DFT results

Crystal  Symmetry  Theory  Result
rhombohedral Bi₄Se₂S  R-3m  r2SCAN+D4  conventional cell volume (hexagonal axes, 21 atoms) 634.8 Å³
triclinic Tl₂NiAs₂O₆  P-1  r2SCAN+U+rVV10  conventional cell volume 182.1 Å³; number of atoms in the cell 11
tetragonal WNi₃Zn₂  P4/mmm  r2SCAN  conventional cell volume (Z = 1) 72.47 Å³; volume per atom 12.08 Å³
orthorhombic NaLaPt₂O₆  Pmn2₁  r2SCAN  conventional cell volume (20 atoms) 241.6 Å³; volume per atom 12.08 Å³